Simulation summary

When LaPt₂ZnGa [#119] is calculated with DFT (r2SCAN), the interband imaginary permittivity ε″ at 0.5 eV is 83, the interband imaginary permittivity ε″ at 0.75 eV is 47, the interband imaginary permittivity ε″ at 1 eV is 35, the interband imaginary permittivity ε″ at 1.25 eV is 26, the interband imaginary permittivity ε″ at 1.5 eV is 15 and the interband imaginary permittivity ε″ at 2 eV is 8.1.